DFT (PBE) predicts that trigonal AuInO₂ in P3m1, #156 has a conventional cell volume of 71.13 Å³ and a number of atoms in the cell of 4. r2SCAN+rVV10 predicts that cubic TiFe₄Au in F-43m, #216 (remark: doubtful) has a conventional cell volume (24 atoms) of 318.1 Å³. PBE+D3(BJ) gives monoclinic BiSb₃Se₃Te₃ in Pm, #6 a conventional cell volume of 292.9 Å³ and a number of formula units Z of 1. DFT (PBE) gives monoclinic Sn₃Si₂GeO₁₂ in P2, #3 a conventional cell volume (Z = 1) of 268.8 Å³. r2SCAN+rVV10 predicts that cubic CaInSe₂ in Fd-3m, #227 has a conventional cell volume of 1654 Å³, a number of formula units Z of 16 and a volume per atom of 25.85 Å³. DFT (PBEsol) predicts that Ba3Ti2O6 in I4/mmm has a conventional cell volume (Z = 2) of 336.4 Å³. DFT (PBE) gives tetragonal Pb₆S₃Se₂Te in P4/mmm, #123 a conventional cell volume (Z = 1) of 354.5 Å³. DFT (r2SCAN) predicts that Sr2ZnCd3Ga2Si2 in C2 has a conventional cell volume of 439.8 Å³ and a number of atoms in the cell of 20. DFT (PBEsol) predicts that Ni6Al5Ge in Cmmm has a conventional cell volume of 282.6 Å³ and a number of atoms in the cell of 24. MACE-MPA-0 (machine-learned potential) predicts that tetragonal GeSiO₄ in I4₁md, #109 has a conventional cell volume of 213.1 Å³ and a number of atoms in the cell of 24. r2SCAN+U gives cubic perovskite CsVF₃ a conventional cell volume of 78.55 Å³, a number of atoms in the cell of 5 and a volume per atom of 15.71 Å³. DFT (PBE) gives rhombohedral KNi₂S₃ in R-3m, #166 a conventional cell volume (hexagonal axes, Z = 6) of 755.3 Å³. r2SCAN+D3(BJ)-ATM predicts that rhombohedral InGa₃O₆ in R-3, #148 has a conventional cell volume (hexagonal axes, 60 atoms) of 619.6 Å³. vdW-DF-cx predicts that rhombohedral Ru₄Ge₃Sn in R3, #146 has a conventional cell volume (hexagonal axes) of 364.8 Å³ and a number of atoms in the cell of 24. r2SCAN+U gives trigonal Ni₂Cr₂Ge₂O₉ in P-3c1, #165 a conventional cell volume of 290.7 Å³, a number of formula units Z of 2 and a volume per atom of 9.690 Å³. HSE06+D3 predicts that orthorhombic Li₂BiSbS₂Cl₄ in Amm2, #38 has a conventional cell volume (20 atoms) of 435.7 Å³.